crystal & space group & system & functional & result \\
\hline
orthorhombic ZnGaCrO4 & Imma & 600 K & r2SCAN+U & cubic anharmonic force as a percentage of the harmonic force at classical thermal displacements 21; percent 4-phonon contribution to τ⁻¹ of heat-carrying phonons 8; off-diagonal contribution to lattice thermal conductivity in percent 4 \\
tetragonal V3As2O9 & P4bm & 600 K & r2SCAN+U+rVV10 & cubic anharmonic force as a percentage of the harmonic force at classical thermal displacements 21; percent 4-phonon contribution to τ⁻¹ of heat-carrying phonons 12; off-diagonal contribution to lattice thermal conductivity in percent 17 \\
orthorhombic HoAsSe & Pnma & 600 K & DFT (r2SCAN) & cubic anharmonic force as a percentage of the harmonic force at classical thermal displacements 24; percent 4-phonon contribution to τ⁻¹ of heat-carrying phonons 15; off-diagonal contribution to lattice thermal conductivity in percent 6 \\
c-Zr3N4 & I-43d & 600 K & DFT (r2SCAN) & cubic anharmonic force as a percentage of the harmonic force at classical thermal displacements 14; percent 4-phonon contribution to τ⁻¹ of heat-carrying phonons 8 \\
rhombohedral Sr3ScIrO6 & R-3c & 300 K & DFT (r2SCAN) & cubic anharmonic force as a percentage of the harmonic force at classical thermal displacements 15; percent 4-phonon contribution to τ⁻¹ of heat-carrying phonons 5; off-diagonal contribution to lattice thermal conductivity in percent 7 \\
rhombohedral Bi2MgSe4 & R-3m & 300 K & r2SCAN+rVV10 & cubic anharmonic force as a percentage of the harmonic force at classical thermal displacements 21; percent 4-phonon contribution to τ⁻¹ of heat-carrying phonons 7; off-diagonal contribution to lattice thermal conductivity in percent 9 \\
monoclinic Ru(TeO3)2 & P2_1/c & 600 K & DFT (r2SCAN) & cubic anharmonic force as a percentage of the harmonic force at classical thermal displacements 22; percent 4-phonon contribution to τ⁻¹ of heat-carrying phonons 25; off-diagonal contribution to lattice thermal conductivity in percent 16 \\
zincblende InP & F-43m & 600 K & r2SCAN+rVV10 & cubic anharmonic force as a percentage of the harmonic force at classical thermal displacements 25; percent 4-phonon contribution to τ⁻¹ of heat-carrying phonons 45; off-diagonal contribution to lattice thermal conductivity in percent 1 \\
La2Si3O9 & P63/m & at 300 K & DFT (r2SCAN) & cubic anharmonic force as a percentage of the harmonic force at classical thermal displacements 13; percent 4-phonon contribution to τ⁻¹ of heat-carrying phonons 14; off-diagonal contribution to lattice thermal conductivity in percent 11 \\
HoAuSn & F-43m & at 600 K & DFT (r2SCAN) & cubic anharmonic force as a percentage of the harmonic force at classical thermal displacements 23; percent 4-phonon contribution to τ⁻¹ of heat-carrying phonons 12; off-diagonal contribution to lattice thermal conductivity in percent 2 \\
KLaTiO4 & P4/nmm & at 300 K & DFT (r2SCAN) & cubic anharmonic force as a percentage of the harmonic force at classical thermal displacements 14; percent 4-phonon contribution to τ⁻¹ of heat-carrying phonons 14; off-diagonal contribution to lattice thermal conductivity in percent 11 \\
Ag3GeSe2S2 & C2 & at 300 K & DFT (r2SCAN) & cubic anharmonic force as a percentage of the harmonic force at classical thermal displacements 26; percent 4-phonon contribution to τ⁻¹ of heat-carrying phonons 28; off-diagonal contribution to lattice thermal conductivity in percent 15 \\
monoclinic Ba2SiTe2Se2 & P2_1/m & 300 K & r2SCAN+rVV10 & cubic anharmonic force as a percentage of the harmonic force at classical thermal displacements 19; percent 4-phonon contribution to τ⁻¹ of heat-carrying phonons 10; off-diagonal contribution to lattice thermal conductivity in percent 9 \\
RbPdAlF6 & Pnma & at 300 K & DFT (r2SCAN) & cubic anharmonic force as a percentage of the harmonic force at classical thermal displacements 19; percent 4-phonon contribution to τ⁻¹ of heat-carrying phonons 21; off-diagonal contribution to lattice thermal conductivity in percent 41 \\